Calculated properties

Zn<sub>2</sub>Sn<sub>2</sub>As<sub>3</sub>Sb (space group C2), under biaxial strain of -1.6% in the (001) plane; r²SCAN; longest distance from Zn to its first shell of neighbours 2.602 Å; strain normal to the (001) plane 1.302 %